Calculated properties

cubic Al2La6CO in Fm-3m, no. 225; r2SCAN meta-GGA; unit cell volume (40 atoms): 1078 Å³
Ca8AgAu3 in P422; r²SCAN+SOC; unit cell volume (Z = 1): 355.8 Å³; volume per atom: 29.65 Å³
Al3In3PAs5 in P1; r2SCAN meta-GGA; cell volume: 300.1 Å³; number of formula units Z: 1
Sb2Te3 in C2/m; r²SCAN+rVV10; conventional cell volume (Z = 4): 665.0 Å³